Crystal, Space group, Method, Result
K₂NiRh₂O₆, No. 12, r²SCAN+U, site moments (Ni) 1.54 μB; site moments (Rh) -0.47 μB
CoPdSe3, P-1, DFT-r2SCAN, site moments (Co) 1.04 μB; site moments (Pd) 0.06 μB